## ScAgCuIn (F-43m, cubic), biaxially strained by +2% in the (001) plane
r²SCAN results
lowest optical phonon at the zone centre (negative if imaginary): 99.24 cm⁻¹

## (100) Sc<sub>2</sub>TiRh<sub>5</sub>B<sub>2</sub> surface (P4/mbm, tetragonal), Sc-terminated, with Rh beneath and, on the other side, B-terminated, with Rh beneath
r²SCAN results
mean surface energy: 2.43 J/m²
mean tensile surface stress averaged over directions: 2.2 N/m

## KCaCdBr<sub>5</sub> (C2/c, monoclinic)
r2SCAN+rVV10 results
mean Bader basin volume (K): 23.5 Å³
mean Bader basin volume (Ca): 13.8 Å³
mean Bader basin volume (Cd): 21.3 Å³
mean Bader basin volume (Br): 42.8 Å³

## Ba<sub>2</sub>PtGe (P2<sub>1</sub>/m, monoclinic)
r²SCAN results
plasma frequency: 1.06 eV
rms Fermi velocity: 2.61 ×10⁵ m/s
resistivity times mean free path: 133 ×10⁻¹⁶ Ω m²
lowest plasma frequency: 0.61 eV
highest plasma frequency: 1.54 eV
resistivity times mean free path along best axis: 69.2 ×10⁻¹⁶ Ω m²

## Pt9Al2Sn (P4/mmm)
r²SCAN results
states at Fermi level with spin-orbit coupling: 0.41 per eV per atom

## tetragonal IrO<sub>2</sub>(110)/orthorhombic Ru<sub>4</sub>Si<sub>3</sub>(001) stack
r2SCAN+rVV10 results
work of separation: 2.91 J/m²
shortest distance across: 1.64 Å
contact potential: 1.55 eV

## CmHSe (P-6m2, hexagonal)
r2SCAN shifted to the HSE06 gap results
refractive index at 589 nm (across c): 2.97
refractive index at 589 nm (along c): 2.99

## CaCrO4 (I41/amd), Li on Ca's site, in the growth that favours it most
r2SCAN with HSE06 band edges results
remark: further charges may be stable
formation energy with Fermi level at valence band top (charge +1): 3.40 eV
formation energy with Fermi level at valence band top (charge 0): 2.67 eV
formation energy with Fermi level at valence band top (charge -1): 3.91 eV

## DyCo2Ga (Pmma)
r²SCAN results
volume: 16.3 Å³/atom

## HgZnS2 (P-4m2), Er on Hg's site, in the growth that favours it most
r2SCAN with HSE06 band edges results
formation energy with Fermi level in mid gap: 0.73 eV

## Y<sub>4</sub>Au<sub>10</sub>Cd<sub>3</sub> (Cmce, orthorhombic)
r²SCAN results
mean Bader basin volume (Y): 14.8 Å³
mean Bader basin volume (Au): 23.6 Å³
mean Bader basin volume (Cd): 17.6 Å³

## calcium hydroxychloride (P6<sub>3</sub>mc, hexagonal), nitrogen substituting for oxygen (NO)
r2SCAN with HSE06 band edges results
transition level above valence band (0/-1): 3.54 eV
transition level below conduction band (0/-1): 3.35 eV